Formula	Space group	Case	Method	Remark	Result
orthorhombic Sc$_{5}$Si$_{6}$	Cmmm	-	r2SCAN meta-GGA	-	net magnetic moment μ 0.00 μ_B/atom
trigonal SrCa$_{2}$P$_{2}$	P$\bar{3}$m1	-	AM05	without LO-TO splitting	highest Γ-point phonon frequency 259 1/cm
monoclinic ScTe$_{2}$	C2/m	-	r2SCAN meta-GGA	without scattering by electrons	lattice thermal conductivity along the a axis at 300 K from the Boltzmann transport equation with r2SCAN 2.06 W/m·K; lattice contribution to the thermal conductivity along b at 300 K (Boltzmann transport, r2SCAN meta-GGA) 5.84 W/m·K; κ$_{L}$,c(300 K) from DFT (r2SCAN) + phonon BTE 4.93 W/m·K; average lattice thermal conductivity κ$_{L}$ at 300 K without isotope scattering (Boltzmann transport equation, r2SCAN) 4.38 W/m·K; max. principal κ$_{L}$ (300 K, BTE, r2SCAN) 5.84 W/m·K
triclinic C$_{4}$P$_{2}$F$_{12}$	P$\bar{1}$	-	DD-r²SCANH	-	bandgap difference (lowest direct − fundamental, DD-r2SCANH) 0.19 eV
orthorhombic Zr$_{2}$NiPt	Amm2	-	r2SCAN meta-GGA	-	mean Bader atomic volume of zirconium 14.1 Å^3; mean Bader atomic volume of nickel 18.9 Å^3; mean Bader atomic volume of platinum 24.8 Å^3
triclinic C$_{7}$H$_{5}$KO$_{5}$S	P$\bar{1}$	-	r²SCAN+rVV10 and r²SCAN	-	electron Fröhlich parameter α$_{e}$ 5.96; Fröhlich α (holes) 7.51; average energy of the polar longitudinal-optic modes 37 meV
hexagonal La$_{3}$RhGa$_{3}$Ge$_{2}$	P$\bar{6}$2m	-	r2SCAN meta-GGA	-	EFG tensor eigenvalue V$_{zz}$ for La -4.38 ×10²¹ V/m²; asymmetry parameter η of the La EFG tensor 0.90; magnitude of C$_{Q}$(La) 21.8 MHz; highest La NQR frequency 4.27 MHz; EFG tensor eigenvalue V$_{zz}$ for Rh 1.36 ×10²¹ V/m²; asymmetry parameter η of the Rh EFG tensor 0.00
monoclinic Sc$_{6}$SnGe$_{2}$Se$_{3}$	C2/m	-	r2SCAN meta-GGA	-	average interband contribution to Im(ε) in the 800–2500 nm range 17
Li5Cu4P6	Immm	-	r2SCAN meta-GGA	-	ω$_{p}$ 4.02 eV; v$_{F}$,rms 6.39 ×10⁵ m/s; ρ·λ 20.1 ×10⁻¹⁶ Ω m²; lowest free-carrier plasma energy 3.64 eV; maximum Drude plasma frequency 4.58 eV; product of resistivity and electron mean free path along the most favourable axis 15.5 ×10⁻¹⁶ Ω m²
monoclinic Tl$_{2}$ScPuSe$_{4}$	P2/m	-	r²SCAN+rVV10	-	Pu spin moment magnitude (with SOC) 4.62 Bohr magnetons
tetragonal Be$_{2}$CdHgS$_{4}$	I$\bar{4}$	-	DFT (PBEsol)	-	θ$_{D}$ from the mean sound velocity 325.7 K
orthorhombic strontium peroxide (SrO$_{2}$)	Cmcm	-	r2SCAN meta-GGA	-	calculated energy gap 3.02 eV
orthorhombic strontium uranate (SrUO$_{4}$)	Pbcm	at 300 K	r2SCAN meta-GGA	-	lattice thermal conductivity κ$_{L}$ in the a direction 1.6 W/m·K; lattice contribution to the b-axis thermal conductivity 2.3 W/m·K; κ$_{lat}$ (c axis) 2.5 W/m·K
tetragonal ZrW$_{2}$Si$_{2}$	P4/mbm	-	r²SCAN+SOC	-	DOS near E$_{F}$ (about ±0.2 eV) 0.599 states/eV per atom
rhombohedral Ba$_{7}$Fe$_{5}$Ge$_{2}$O$_{20}$	R$\bar{3}$m	-	r²SCAN+U	-	ω$_{p}$ 0.49 eV; v$_{F}$,rms 1.39 ×10⁵ m/s; ρ·λ 332 ×10⁻¹⁶ Ω m²; lowest free-carrier plasma energy 0.01 eV; maximum Drude plasma frequency 0.60 eV; product of resistivity and electron mean free path along the most favourable axis 221 ×10⁻¹⁶ Ω m²
rhombohedral Li$_{4}$OsH$_{6}$	R$\bar{3}$c	-	r2SCAN meta-GGA	-	ρ$_{calc}$ 3.81 g/cc; ΔE vs. competing phases -61 meV atom⁻¹; crystal binding energy relative to isolated atoms 3.05 eV/atom